Calculated properties

[PBEsol] AgAuTi4 (P4/mmm): volume of the conventional unit cell = 99.59 Å³, number of formula units Z = 1